Calculated properties

Crystal	Symmetry	Case	Method	Surface ionization potential (semilocal DFT) [eV]	Semilocal electron affinity χ = E_vac − EC [eV]
GaAl2N3	Cm	(101) surface, against: GaN	r²SCAN+rVV10	6.16	2.28